First-principles data

Q: What does r2SCAN give for MgPtAu in Cmcm?
A: The mean imaginary dielectric constant ε₂ due to interband transitions at wavelengths of 800 to 2500 nm is 29.

Q: What does r2SCAN give for Ti2RuPt in Cmcm?
A: The mean imaginary dielectric constant ε₂ due to interband transitions at wavelengths of 800 to 2500 nm is 35.

Q: What does r2SCAN give for Zr6NiP2 in P-62m?
A: The mean imaginary dielectric constant ε₂ due to interband transitions at wavelengths of 800 to 2500 nm is 39.

Task: estimate the r2SCAN+rVV10 result for BaAu4As2 in C2/m.
Answer: mean imaginary dielectric constant ε₂ due to interband transitions at wavelengths of 800 to 2500 nm 20

Q: What does r2SCAN give for AgAu6Sn in Amm2?
A: The mean imaginary dielectric constant ε₂ due to interband transitions at wavelengths of 800 to 2500 nm is 41.

Task: estimate the r2SCAN result for Ti2Ta3Ge3 in P63/mcm.
Answer: mean imaginary dielectric constant ε₂ due to interband transitions at wavelengths of 800 to 2500 nm 30

Task: estimate the r2SCAN result for CaMn6Ge6 in P6/mmm.
Answer: mean imaginary dielectric constant ε₂ due to interband transitions at wavelengths of 800 to 2500 nm 28

Q: What does r2SCAN give for Y2MnAlC in P4/mmm?
A: The mean imaginary dielectric constant ε₂ due to interband transitions at wavelengths of 800 to 2500 nm is 20.

Task: estimate the r2SCAN result for La3BiO2 in I4/mmm.
Answer: mean imaginary dielectric constant ε₂ due to interband transitions at wavelengths of 800 to 2500 nm 13

Q: What does r2SCAN give for FeRh2Pt in I-4m2?
A: The mean imaginary dielectric constant ε₂ due to interband transitions at wavelengths of 800 to 2500 nm is 67.

Task: estimate the r2SCAN+rVV10 result for YFe in R-3m.
Answer: mean imaginary dielectric constant ε₂ due to interband transitions at wavelengths of 800 to 2500 nm 23

Task: estimate the r2SCAN result for Mg2MoRh5B2 in P4/mbm.
Answer: mean imaginary dielectric constant ε₂ due to interband transitions at wavelengths of 800 to 2500 nm 33

Q: What does r2SCAN give for Y4Ag3In in R-3m?
A: The mean imaginary dielectric constant ε₂ due to interband transitions at wavelengths of 800 to 2500 nm is 21.

Task: estimate the r2SCAN result for Nb2NiIr5 in Amm2.
Answer: mean imaginary dielectric constant ε₂ due to interband transitions at wavelengths of 800 to 2500 nm 40

Task: estimate the r2SCAN result for Ni5SiSb in P4/mmm.
Answer: mean imaginary dielectric constant ε₂ due to interband transitions at wavelengths of 800 to 2500 nm 45

Task: estimate the r2SCAN result for Ru5Pt4 in I4/mmm.
Answer: mean imaginary dielectric constant ε₂ due to interband transitions at wavelengths of 800 to 2500 nm 122

Task: estimate the r2SCAN result for CuAu2 in C2/m.
Answer: mean imaginary dielectric constant ε₂ due to interband transitions at wavelengths of 800 to 2500 nm 17

Q: What does r2SCAN give for Zr2AlB2 in Cmmm?
A: The mean imaginary dielectric constant ε₂ due to interband transitions at wavelengths of 800 to 2500 nm is 26.

Task: estimate the r2SCAN result for Ca2MgAu3 in P-3m1.
Answer: mean imaginary dielectric constant ε₂ due to interband transitions at wavelengths of 800 to 2500 nm 38

Task: estimate the r2SCAN result for Pt9InAl2 in P4/mmm.
Answer: mean imaginary dielectric constant ε₂ due to interband transitions at wavelengths of 800 to 2500 nm 24

Task: estimate the r2SCAN result for CaLaPd5Ga2 in P4/mmm.
Answer: mean imaginary dielectric constant ε₂ due to interband transitions at wavelengths of 800 to 2500 nm 34

Task: estimate the r2SCAN result for ZrPd6Au5 in Cmmm.
Answer: mean imaginary dielectric constant ε₂ due to interband transitions at wavelengths of 800 to 2500 nm 36